| Compound | Space group | Method | Energy above hull [meV/atom] | Cohesive energy [eV/atom] | States at Fermi level [per eV per atom] | Unenhanced Sommerfeld coefficient [mJ/(mol K²)] | Density [g/cm³] |
|---|---|---|---|---|---|---|---|
| AlYSi | P-6m2, No. 187 | DFT-r2SCAN | 7 | 4.79 | 0.12 | 0.87 | 3.97 |